[DFT (PBEsol)] Ti₉Cd₃CN₂ (space group P3̄m1): density of states within about 0.4 eV of the Fermi energy = 0.738 states/eV per atom
[r2SCAN+rVV10 with HSE06 band edges] Fm-3m Rb2SnCl6(100) on R-3m ScAlCO(01-12): valence band offset Ev(Rb₂SnCl₆) − Ev(ScAlCO) = -3.73 eV, conduction band offset Ec(Rb₂SnCl₆) − Ec(ScAlCO) = -1.13 eV
[DFT (r2SCAN)] CaMg₂Al₂N₄ (space group Cm): powder d_eff = 4.56 pm/V, largest nonlinear optical coefficient d with fundamental and second harmonic polarised in the same direction = 7.91 pm/V, Miller's delta = 0.085 pm/V
[PBEsol+U] americium oxybromide, ultrathin sheet: net magnetization = 2.0 μB/atom
[hybrid DFT (HSE06)] Al₈Si (space group I4/mmm), substitutional Tl on the Al site (Tl_Al) (next to 10 Al and 2 Si), 1 of 64 replaced: ΔE_sub = 1.4 eV
[hybrid DFT (HSE06)] FeAuF₆ (space group R3̄) (remark: without LO-TO splitting): highest phonon wavenumber at q = 0 (without LO–TO splitting) = 586 cm⁻¹
[a calculation of effective masses (r2SCAN on HSE06's structure, without spin-orbit coupling)] ZnGaAlS₄ (space group I4̄): electron density-of-states effective mass = 0.28 m0, hole DOS mass = 2.73 m0, mean hole effective mass mh* = 1.28 m0, smallest splitting between the lowest and next conduction bands near the conduction band minimum = 0.21 eV, lightest principal electron mass = 0.28 m0, m*e along the heaviest axis = 0.32 m0
[PET-MAD-S 1.6 (machine-learned potential)] In2AlP2N (space group P3m1): cell volume per atom = 20 Å3/atom
[r2SCAN+U] Ba₄FeNbO₈ (space group P2₁/c): average Bader volume per Ba atom = 23.7 Å^3, average Bader volume per Fe atom = 10.1 Å^3, average Bader volume per Nb atom = 9.0 Å^3, average Bader volume per O atom = 15.3 Å^3
[DFT (r2SCAN)] BiS2 (space group C2/m), carriers: holes, per-atom: 0.1: r2SCAN superconducting transition temperature at a doping of 0.1 holes per atom = 6.2 K, r2SCAN-based critical temperature for superconductivity in anisotropic theory under p-type doping of 0.1 holes per atom = 6.6 K, EPC constant λ at a p-type doping level of 0.1 holes/atom (r2SCAN) = 0.94, logarithmic average phonon frequency ω_log at 0.1 holes per atom in r2SCAN = 8.7 meV
[DFT (PBEsol)] Co₂AgS₄ (space group Fd3̄m), at 5 GPa: density of states within about 0.4 eV of the Fermi energy = 0.483 states/eV per atom
[DFT (r2SCAN)] PuHF (space group P4/nmm): magnetic moment at the Pu site = 4.70 Bohr magnetons, magnetic moment at the H site = 0.04 Bohr magnetons
[PET-OMat-S (machine-learned potential)] Sc₄SiSeS₂ (space group P2/m): lowest Γ-point phonon frequency excluding acoustic modes (imaginary reported as negative) = 119.4 cm⁻¹
[r2SCAN+rVV10] CoZnSb₆ (space group C2/m): DOS(EF) = 0.37 per eV per atom
[r2SCAN+rVV10] amorphous As27Se43S30 (remark: a learned potential made the glass): dens. = 3.754 g/cm^3, Young's modulus (Y) = 13.514 GPa, mean coordination number = 2.263, mean bond distance = 2.331 Å, formation energy per atom = 0.004 eV/atom
[DFT (r2SCAN)] ScZr2N3 (space group P-3m1): T_vis of a 10 nm film = 79 %, spectral width of the indefinite-permittivity range = 0.00 eV, average interband contribution to Im(ε) in the 800–2500 nm range = 17